First-principles data

Pb4H6Cl10Si4 (P-1, #2) was studied in rVV10, where its volume equals 25.2 Å³ per atom.